First-principles data

Calculations on MgHg2CdTe4 [I-42m, No. 121] (300 K) with r²SCAN+rVV10 yield a frequency at 50% cumulative lattice thermal conductivity for 100 nm grains of 28 cm⁻¹ and a frequency at 90% cumulative lattice thermal conductivity for 100 nm grains of 69 cm⁻¹. With r²SCAN+rVV10, we obtain for Ag2InGaSe4 [I-4, No. 82] (300 K) a frequency at 50% cumulative lattice thermal conductivity for 100 nm grains of 35 cm⁻¹ and a frequency at 90% cumulative lattice thermal conductivity for 100 nm grains of 90 cm⁻¹. With r2SCAN, we obtain for europium(II) chloride fluoride [P4/nmm, No. 129] (600 K) a frequency at 50% cumulative lattice thermal conductivity for 100 nm grains of 64 cm⁻¹ and a frequency at 90% cumulative lattice thermal conductivity for 100 nm grains of 242 cm⁻¹. With r2SCAN, we obtain for Sm3TaO7 [C222_1, No. 20] (600 K) a frequency at 50% cumulative lattice thermal conductivity for 100 nm grains of 59 cm⁻¹ and a frequency at 90% cumulative lattice thermal conductivity for 100 nm grains of 307 cm⁻¹. Calculations on NiIr2F9 [P321, No. 150] (300 K) with r²SCAN+U yield a frequency at 50% cumulative lattice thermal conductivity for 100 nm grains of 53 cm⁻¹ and a frequency at 90% cumulative lattice thermal conductivity for 100 nm grains of 126 cm⁻¹. With r2SCAN, we obtain for Sr3PtO6 [R-3, No. 148] (300 K) a frequency at 50% cumulative lattice thermal conductivity for 100 nm grains of 56 cm⁻¹ and a frequency at 90% cumulative lattice thermal conductivity for 100 nm grains of 142 cm⁻¹. With r²SCAN+U, we obtain for Cr2MoO6 [P42/mnm] (at 600 K) a frequency at 50% cumulative lattice thermal conductivity for 100 nm grains of 126 cm⁻¹ and a frequency at 90% cumulative lattice thermal conductivity for 100 nm grains of 309 cm⁻¹. Calculations on CuPtO2 [Pmna, No. 53] (300 K) with r2SCAN yield a frequency at 50% cumulative lattice thermal conductivity for 100 nm grains of 91 cm⁻¹ and a frequency at 90% cumulative lattice thermal conductivity for 100 nm grains of 190 cm⁻¹. With r²SCAN+U, we obtain for calcite-type iron(III) borate (600 K) a frequency at 50% cumulative lattice thermal conductivity for 100 nm grains of 145 cm⁻¹ and a frequency at 90% cumulative lattice thermal conductivity for 100 nm grains of 305 cm⁻¹. With r²SCAN+U, we obtain for Y2FeCrO6 [P2_1/c, No. 14] (600 K) a frequency at 50% cumulative lattice thermal conductivity for 100 nm grains of 84 cm⁻¹ and a frequency at 90% cumulative lattice thermal conductivity for 100 nm grains of 273 cm⁻¹. With r²SCAN+rVV10, we obtain for SnSiO3 [R-3, No. 148] (600 K) a frequency at 50% cumulative lattice thermal conductivity for 100 nm grains of 79 cm⁻¹ and a frequency at 90% cumulative lattice thermal conductivity for 100 nm grains of 440 cm⁻¹. Calculations on Ba3MgGeN4 [Pnna, No. 52] (600 K) with r2SCAN yield a frequency at 50% cumulative lattice thermal conductivity for 100 nm grains of 57 cm⁻¹ and a frequency at 90% cumulative lattice thermal conductivity for 100 nm grains of 365 cm⁻¹. With r2SCAN, we obtain for NdCrOS2 [C2/m, No. 12] (300 K) a frequency at 50% cumulative lattice thermal conductivity for 100 nm grains of 101 cm⁻¹ and a frequency at 90% cumulative lattice thermal conductivity for 100 nm grains of 262 cm⁻¹. With r²SCAN+U, we obtain for CrZrSnO6 [P42nm] (at 300 K) a frequency at 50% cumulative lattice thermal conductivity for 100 nm grains of 100 cm⁻¹ and a frequency at 90% cumulative lattice thermal conductivity for 100 nm grains of 237 cm⁻¹. Calculations on Y4GeO8 [Pnma, No. 62] (600 K) with r2SCAN yield a frequency at 50% cumulative lattice thermal conductivity for 100 nm grains of 88 cm⁻¹ and a frequency at 90% cumulative lattice thermal conductivity for 100 nm grains of 294 cm⁻¹. With r²SCAN+U, we obtain for MnFe2F6 [P42/mnm] (at 300 K) a frequency at 50% cumulative lattice thermal conductivity for 100 nm grains of 87 cm⁻¹ and a frequency at 90% cumulative lattice thermal conductivity for 100 nm grains of 200 cm⁻¹.